{"compound": "Ca3Pt7Si2", "space_group": "No. 166", "method": "r2SCAN", "electrons per atom (filled shells, Pt 5d)": 9.1, "band centre from the Fermi level (filled shells, Pt 5d) [eV]": -3.81, "electrons per atom (filled shells, Si 3p)": 2.9, "band centre from the Fermi level (filled shells, Si 3p) [eV]": -5.21}
{"compound": "AgB4FO6", "space_group": "No. 5", "method": "r2SCAN", "electrons per atom (filled shells, Ag 4d)": 10, "band centre from the valence band top (filled shells, Ag 4d) [eV]": -0.61, "electrons per atom (filled shells, B 2p)": 1.1, "band centre from the valence band top (filled shells, B 2p) [eV]": -6.18, "electrons per atom (filled shells, O 2p)": 4.9, "band centre from the valence band top (filled shells, O 2p) [eV]": -4.32}
{"compound": "F6HgNaRb2", "space_group": "No. 139", "method": "r2SCAN", "electrons per atom (filled shells, Rb 4p)": 6.0, "band centre from the valence band top (filled shells, Rb 4p) [eV]": -8.14, "electrons per atom (filled shells, Hg 5d)": 9.5, "band centre from the valence band top (filled shells, Hg 5d) [eV]": -5.26, "electrons per atom (filled shells, F 2p)": 5.7, "band centre from the valence band top (filled shells, F 2p) [eV]": -2.25}
{"compound": "C12H10CdN6O3", "space_group": "No. 2", "method": "r2SCAN+rVV10", "electrons per atom (filled shells, Cd 4d)": 10, "band centre from the valence band top (filled shells, Cd 4d) [eV]": -5.90, "electrons per atom (filled shells, C 2p)": 2.7, "band centre from the valence band top (filled shells, C 2p) [eV]": -4.75, "electrons per atom (filled shells, O 2p)": 4.8, "band centre from the valence band top (filled shells, O 2p) [eV]": -2.93}
{"compound": "As2F12MnO4S2", "space_group": "No. 43", "method": "r2SCAN+U", "electrons per atom (filled shells, S 3p)": 2.2, "band centre from the valence band top (filled shells, S 3p) [eV]": -5.14, "electrons per atom (filled shells, O 2p)": 4.7, "band centre from the valence band top (filled shells, O 2p) [eV]": -3.53, "electrons per atom (filled shells, F 2p)": 5.6, "band centre from the valence band top (filled shells, F 2p) [eV]": -3.68}
{"compound": "Ti3Ni4Al2", "space_group": "P-3m1", "method": "r2SCAN", "electrons per atom (filled shells, Ti 3d)": 3.0, "band centre from the Fermi level (filled shells, Ti 3d) [eV]": -2.24, "electrons per atom (filled shells, Ni 3d)": 8.8, "band centre from the Fermi level (filled shells, Ni 3d) [eV]": -2.41, "electrons per atom (filled shells, Al 3p)": 2.7, "band centre from the Fermi level (filled shells, Al 3p) [eV]": -3.37}
{"compound": "AgAl5Zn6", "space_group": "No. 12", "method": "r2SCAN", "electrons per atom (filled shells, Ag 4d)": 9.8, "band centre from the Fermi level (filled shells, Ag 4d) [eV]": -5.94, "electrons per atom (filled shells, Zn 3d)": 10, "band centre from the Fermi level (filled shells, Zn 3d) [eV]": -7.92, "electrons per atom (filled shells, Al 3p)": 2.7, "band centre from the Fermi level (filled shells, Al 3p) [eV]": -4.46}
{"compound": "Fe8MnZr3", "space_group": "No. 160", "method": "r2SCAN", "electrons per atom (filled shells, Zr 4d)": 3.2, "band centre from the Fermi level (filled shells, Zr 4d) [eV]": -2.28, "electrons per atom (filled shells, Mn 3d)": 5.6, "band centre from the Fermi level (filled shells, Mn 3d) [eV]": -2.30, "electrons per atom (filled shells, Fe 3d)": 6.8, "band centre from the Fermi level (filled shells, Fe 3d) [eV]": -2.39}
{"compound": "La2Ru2Ge2B", "space_group": "C2/m", "method": "r2SCAN", "electrons per atom (filled shells, La 5d)": 2.0, "band centre from the Fermi level (filled shells, La 5d) [eV]": -2.47, "electrons per atom (filled shells, La 4f)": 0.2, "band centre from the Fermi level (filled shells, La 4f) [eV]": -1.94, "electrons per atom (filled shells, Ru 4d)": 7.3, "band centre from the Fermi level (filled shells, Ru 4d) [eV]": -2.65}
{"compound": "Sc4SnSbN2", "space_group": "P-6m2", "method": "r2SCAN", "electrons per atom (filled shells, Sc 3d)": 1.8, "band centre from the Fermi level (filled shells, Sc 3d) [eV]": -2.75, "electrons per atom (filled shells, Sn 5s)": 1.5, "band centre from the Fermi level (filled shells, Sn 5s) [eV]": -7.50, "electrons per atom (filled shells, Sn 5p)": 2.9, "band centre from the Fermi level (filled shells, Sn 5p) [eV]": -2.90}
{"compound": "Pd6SeSn2", "space_group": "No. 189", "method": "r2SCAN", "electrons per atom (filled shells, Pd 4d)": 9.3, "band centre from the Fermi level (filled shells, Pd 4d) [eV]": -3.12, "electrons per atom (filled shells, Sn 5s)": 1.4, "band centre from the Fermi level (filled shells, Sn 5s) [eV]": -8.30, "electrons per atom (filled shells, Sn 5p)": 2.6, "band centre from the Fermi level (filled shells, Sn 5p) [eV]": -4.14}
{"compound": "CeF6NaRb2", "space_group": "No. 87", "method": "r2SCAN+U", "electrons per atom (filled shells, F 2p)": 5.6, "band centre from the valence band top (filled shells, F 2p) [eV]": -5.38}
{"compound": "GaLaTe2", "space_group": "No. 11", "method": "r2SCAN+rVV10", "electrons per atom (filled shells, La 5d)": 2.0, "electrons per atom (filled shells, La 4f)": 0.2, "band centre from the valence band top (filled shells, La 4f) [eV]": -1.31, "electrons per atom (filled shells, Ga 4s)": 1.5, "band centre from the valence band top (filled shells, Ga 4s) [eV]": -4.71, "electrons per atom (filled shells, Ga 4p)": 1.6}
{"compound": "AuRh2Y5", "space_group": "No. 140", "method": "r2SCAN", "electrons per atom (filled shells, Y 4d)": 2.0, "band centre from the Fermi level (filled shells, Y 4d) [eV]": -1.97, "electrons per atom (filled shells, Rh 4d)": 8.4, "band centre from the Fermi level (filled shells, Rh 4d) [eV]": -2.68, "electrons per atom (filled shells, Au 5d)": 9.6, "band centre from the Fermi level (filled shells, Au 5d) [eV]": -4.89}
{"compound": "Ag2BiCs4Sb", "space_group": "No. 38", "method": "r2SCAN+rVV10", "electrons per atom (filled shells, Bi 6p)": 4.5, "band centre from the valence band top (filled shells, Bi 6p) [eV]": -0.80, "electrons per atom (filled shells, Sb 5s)": 1.8, "band centre from the valence band top (filled shells, Sb 5s) [eV]": -8.03, "electrons per atom (filled shells, Sb 5p)": 4.5, "band centre from the valence band top (filled shells, Sb 5p) [eV]": -0.88}
{"compound": "Co3CuPt12", "space_group": "No. 123", "method": "r2SCAN", "electrons per atom (filled shells, Co 3d)": 7.5, "band centre from the Fermi level (filled shells, Co 3d) [eV]": -2.81, "electrons per atom (filled shells, Pt 5d)": 9.0, "band centre from the Fermi level (filled shells, Pt 5d) [eV]": -3.59, "electrons per atom (filled shells, Cu 3d)": 9.7, "band centre from the Fermi level (filled shells, Cu 3d) [eV]": -2.31}